Simulation summary

According to DFT-r2SCAN, Ba<sub>2</sub>IrPd<sub>3</sub>Sn<sub>4</sub> (space group P-4m2, No. 115) has a width of hyperbolic range of 0.00 eV and a mean interband ε2 from 800 to 2500 nm of 36.
At the DFT-r2SCAN level, a neutral Ni vacancy in NiCo2S4 (space group Fd-3m) (28-atom cell, from the pure elements) shows a defect formation energy of 1.78 eV.
According to DFT-PBEsol, LaPtAs (space group Cmcm, No. 63) has a volume of 21.9 Å³ per atom.
According to r2SCAN+rVV10, the (110) surface of InSn (space group P4/mmm) has a work function of 4.04 eV.
According to r2SCAN+SOC, FeAlGe (space group P4<sub>2</sub>/mmc, No. 131) has a density of states within about 0.2 eV of the Fermi level of 0.547 states/eV per atom and an energy relative to the P4/nmm structure of 91.46 meV/atom.
At the PET-MAD-S 1.6 (machine-learned potential) level, SrY<sub>2</sub>F<sub>8</sub> (space group C2/m, No. 12) shows an energy of formation of -4.44 eV per atom.
At the DFT-r2SCAN level, Mn<sub>4</sub>IrAl (space group Amm2, No. 38) shows a bulk modulus of 119 GPa.
According to DFT-r2SCAN, MgPt6Sb (space group P4/mmm) has an interband ε2 (0.5 eV) of 13, an interband ε2 (0.75 eV) of 21, an interband ε2 (1 eV) of 38, an interband ε2 (1.25 eV) of 34, an interband ε2 (1.5 eV) of 28 and an interband ε2 (2 eV) of 42.